DFT results

- NaBeSb [P213]: DFT (r2SCAN) theoretical energy band gap 1.3 eV
- Bi2STeCl2 [P3m1]: DSH theoretical energy band gap 1.9 eV
- Rb2CdCr2O8·2H2O [P-1]: hybrid DFT (HSE06) theoretical energy band gap 4.1 eV
- TCP [P21/c]: DFT (r2SCAN) theoretical energy band gap 5.2 eV
- wolframite indium tantalate: hybrid DFT (HSE06) theoretical energy band gap 5.3 eV
- Fe3Ga2 [R-3m]: hybrid DFT (HSE06) theoretical energy band gap 0.0 eV
- TaMoSe4 [P-6m2]: hybrid DFT (HSE06) theoretical energy band gap 0.0 eV
- Ba3Ti4O9 [C2]: r2SCAN+U theoretical energy band gap 0.9 eV